{"formula": "ZrPdSb", "sg": "Pnma, #62", "xc": "r²SCAN", "plasma frequency [eV]": 2.49, "rms Fermi velocity [×10⁵ m/s]": 3.43, "resistivity times mean free path [×10⁻¹⁶ Ω m²]": 28.3, "lowest plasma frequency [eV]": 2.01, "highest plasma frequency [eV]": 2.87, "resistivity times mean free path along best axis [×10⁻¹⁶ Ω m²]": 21.5}
{"formula": "LaSi2P6", "sg": "Cmc2_1, #36", "case": "O_P center, Wyckoff site 8b, x = 0.21, y = 0.12, z = 0.04, growth conditions minimizing the defect formation energy", "xc": "r²SCAN with HSE06 band edges", "formation energy with Fermi level at valence band top (charge +1) [eV]": 1.19, "formation energy with Fermi level at valence band top (charge -1) [eV]": 3.33}
{"formula": "ErHf2Os3 (110) surface", "sg": "P4/mmm, #123", "xc": "r²SCAN", "work function [eV]": 4.27}
{"formula": "MgBeSn2As4", "sg": "I-4, #82", "xc": "r²SCAN", "volume [Å³/atom]": 24.8}
{"formula": "LaGaTeO6", "sg": "P-31c, #163", "xc": "r²SCAN", "formation energy [eV/atom]": -2.24}
{"formula": "ScZrGe", "sg": "P4/nmm, #129", "xc": "r²SCAN", "quadrupole coupling size (Zr) [MHz]": 14.5, "highest NQR line (Zr) [MHz]": 4.35, "field gradient Vzz (Ge) [×10²¹ V/m²]": -2.71, "field gradient's asymmetry (Ge)": 0.00, "quadrupole coupling size (Ge) [MHz]": 12.8, "highest NQR line (Ge) [MHz]": 2.14}
{"formula": "Y12Si5S28", "sg": "P1", "xc": "r²SCAN", "distance to the next valence band [eV]": 0.03}
{"formula": "Sn5SeTe4", "sg": "R-3m, #166", "xc": "MACE-MPA-0 (machine-learned potential)", "remark": "without LO-TO splitting", "highest zone-center phonon frequency [cm-1]": 135}